Computed values

Q: What does optB86b-vdW give for 1T-SiTe$_2$ (P-3m1)?
A: The cell volume V is 83.07 Å³ and the number of formula units Z is 1.

Q: What does r2SCAN+rVV10 give for cubic O$_3$SrZr?
A: The volume of the unit cell (5 atoms) is 70.80 Å³.